PdGeS3 [C2/m] by r²SCAN+rVV10 => bulk modulus 29 GPa
ScTiAl6 [Fm-3m] by r²SCAN => volume 16.2 Å³ per atom